Computed values

Ti₂PbO₅ in Pmmn by SevenNet-l3i5 (machine-learned potential) => unit cell volume (Z = 2) 235.3 Å³, volume per atom 14.70 Å³
NaO in P-62m by MACE-MPA-0+D3(BJ) (machine-learned potential) => unit cell volume (12 atoms) 152.9 Å³
GeIrF₈ in C2/c by r2SCAN+rVV10 => volume of the unit cell (Z = 4) 478.0 Å³
CrNb₈ in I4/mmm by r2SCAN+rVV10 => volume of the conventional unit cell (18 atoms) 308.8 Å³
NiPdMn in P-6m2 by DFT (PBEsol) => volume of the conventional unit cell 38.62 Å³, number of atoms in the cell 3
WNbC₂ in Imm2 by DFT (PBEsol) => unit cell volume 86.22 Å³, number of atoms in the cell 8
Al4PAs3 in Cm by DFT (r2SCAN) => unit cell volume 355.9 Å³, number of formula units Z 2
Pu4SeS3 in Pm-3m by DFT (r2SCAN) => volume of the conventional unit cell 187.6 Å³, number of atoms in the cell 8
ordered Mg₁.₇₅Zn₀.₂₅Ge in P-43m by WC => cell volume (12 atoms) 252.2 Å³
SnTiSi in C2/c by DFT (r2SCAN) => volume of the conventional unit cell (Z = 4) 212.9 Å³
SrNd₃N in Pm-3m by MACE-MPA-0 (machine-learned potential) => conventional cell volume 144.4 Å³, number of formula units Z 1, volume per atom 28.87 Å³
AlWBa₂O₆ in Fm-3m by rSCAN => unit-cell volume 495.5 Å³, number of formula units Z 4, volume per atom 12.39 Å³